First-principles data

## CuAuF5 (space group P-1)
r2SCAN+U results
shear modulus: 18 GPa
Young's modulus: 48 GPa